Simulation summary

* C18H22I2N2O7 in C2: r²SCAN+rVV10 energy above the ground-state hull 198 meV atom⁻¹, cohesive energy Ec 4.72 eV atom⁻¹, density 2.03 g cm⁻³, DFT+SOC formation energy -0.359 eV atom⁻¹